## Ti3Mn2Fe (space group P4/mmm)
PBEsol results
magnetic moment: 1.03 μB/formula unit

## potassium bromate (space group R3m)
r2SCAN results
magnetic moment: 0.00 μB/formula unit

## KCr4Mn3O12 (space group Im-3)
PBE+U results
remark: another spin order may be lower
magnetic moment: 22.0 μB/formula unit

## KBaVO4 (space group Pnma)
PBE0 results
magnetic moment: 0.00 μB/formula unit

## Sn3Ge (space group Pmma)
r2SCAN results
magnetic moment: 0.00 μB/formula unit

## C18H14MnN8O4 (space group P-1)
r2SCAN+rVV10 results
magnetic moment: 5.00 μB/formula unit

## Tl2TeBr2Cl4 (space group I4/m)
r2SCAN+rVV10 results
magnetic moment: 0.00 μB/formula unit

## AgAuZn2 (space group I-4m2)
r2SCAN results
magnetic moment: 0.00 μB/formula unit

## Cu2TiS4 (space group Imma)
r2SCAN results
magnetic moment: 0.00 μB/formula unit

## Sn3O2I2 (space group Pnma)
r2SCAN+rVV10 results
magnetic moment: 0.00 μB/formula unit

## CrGa2 (space group P4/mmm)
r2SCAN results
magnetic moment: 0.00 μB/formula unit

## Au18Al17AsS36 (space group P-3m1)
B3LYP results
magnetic moment: 0.00 μB/formula unit

## Pt3Ni2Au (space group P4/mmm)
HSE06 results
magnetic moment: 3.18 μB/formula unit

## CaMg15Si8 (space group R3m)
r2SCAN results
magnetic moment: 0.00 μB/formula unit

## ScMn2Sn (space group Fm-3m)
r2SCAN results
magnetic moment: 0.00 μB/formula unit

## LuCuO3 (space group P-1)
r2SCAN+U+rVV10 results
magnetic moment: 0.00 μB/formula unit

## Au5Cd8 (space group I-43m)
r2SCAN results
magnetic moment: 0.00 μB/formula unit

## Fe2Ir4GaAl (space group P4/mmm)
LDA results
magnetic moment: 8.19 μB/formula unit

## BaSrCaTeO6 (space group R3)
HSE06 results
magnetic moment: 0.00 μB/formula unit

## Pb2AcIBrF5 (space group C2)
r2SCAN+rVV10 results
magnetic moment: 0.00 μB/formula unit

## Tb2AuGe6 (space group Cm)
r2SCAN results
remark: 4f moments left out
magnetic moment: 0.00 μB/formula unit

## CaAl2Si2 (space group P-3m1)
r2SCAN results
magnetic moment: 0.00 μB/formula unit

## Ti2CoAu (space group P4/mmm)
PBEsol results
remark: doubtful: it relaxed to a cell whose proportions differ from the given one's by over 8%; another spin order may be lower
magnetic moment: 0.59 μB/formula unit

## Ag2AlBSe4 (space group I-4)
HSE06 results
magnetic moment: 0.00 μB/formula unit